Computed values

compound	space group	theory	field gradient's asymmetry (Hf)	field gradient Vzz (Rh) [×10²¹ V/m²]	field gradient's asymmetry (Rh)
HfRhPtGa	#119	DFT (r2SCAN)	0.00	-4.37	0.00